First-principles data

HSE12s gives MoCu$_2$Cl$_6$ [R-3] (remark: another spin order may be lower) a total spin moment per formula unit of 2.00 μB.